First-principles data

| Formula | Symmetry | System | Functional | Remark | Result |
|---|---|---|---|---|---|
| BaCa2(CO3)2F2 | Cmcm | holes | r2SCAN with spin–orbit coupling | - | S (900 K, doping 1e+18 cm⁻³) 819 μV/K; S (900 K, doping 1e+19 cm⁻³) 620 μV/K; S (900 K, doping 1e+20 cm⁻³) 422 μV/K; S (900 K, doping 1e+21 cm⁻³) 223 μV/K |
| Cu(111)/1L-MoS₂ contact | - | - | r2SCAN+rVV10 | - | unrelaxed interfacial cleavage energy 1.027 J/m2; interfacial spacing 2.309 angstrom; WF of the contact 4.919 eV; VL shift on addition of the two-dimensional layer -0.204 eV |
| CoPZr | P6₃/mmc, #194 | - | r2SCAN meta-GGA | - | Zr 4d projected DOS at the Fermi level (states/eV per Zr atom) 0.54; Co 3d projected DOS at the Fermi level (states/eV per Co atom) 1.04; P 3p projected DOS at the Fermi level (states/eV per P atom) 0.19 |
| I₃O₉Sm | P2₁/c, #14 | point defect S_O, Wyckoff position 4e at (0.36, 0.66, 0.05), chemical potentials fixed by the host's decomposition products | r2SCAN with HSE06 band edges | further charges may be stable | formation energy at the VBM for charge state +4 1.60 eV; formation energy at the VBM for charge state +3 2.48 eV; formation energy at the VBM for charge state +2 4.00 eV; formation energy at the VBM for charge state +1 5.78 eV; formation energy at the VBM for charge state 0 8.09 eV |
| Rh₃Sb | Pm3̄m, #221 | - | BEEF-vdW | - | lowest Γ-point phonon frequency excluding acoustic modes (imaginary reported as negative) 113.3 cm^-1 |
| N₄Ti₃ | R3̄m, #166 | fixed Zr₃N₄ cell | r2SCAN meta-GGA | without LO-TO splitting | highest optical phonon frequency at Γ 546 cm^-1 |
| β-pyrochlore O₆Os₂Rb | - | - | r2SCAN meta-GGA | The state that began with all its spins parallel has lost its moments, and lies 56 meV per spin above this order in r2SCAN, which is far less than parallel spins do in the model. So its spins don't follow the model, and none of these values can be relied on | Curie–Weiss temperature -861 K |
| CdMoN₂ | P6₃/mmc, #194 | - | SevenNet-0 (machine-learned potential) | without LO-TO splitting | highest optical phonon frequency at Γ 648 cm^-1 |
| MgRuIrGe | F-43m | (110) surface, 8.5 Å film | SevenNet-l3i5 (machine-learned potential) | - | surface energy γ 1.48 J/m2 |
| InLaMgZn₂ | I4̄m2, #119 | point defect Pb_In, 1 of 5 replaced | MACE-MPA-0 (machine-learned potential) | - | substitutional energy 0.21 eV |
| C₁₁H₁₁N₃O₂ | Cc, #9 | - | r2SCAN+rVV10 | - | average volume per atom 9.2 A^3/atom |
| Cu₂O₂Sr | I4₁/amd, #141 | point defect Cu_Sr | r2SCAN with HSE06 band edges | - | luminescence band width at room temperature for capture of a hole by the defect with charge -3 0.44 eV |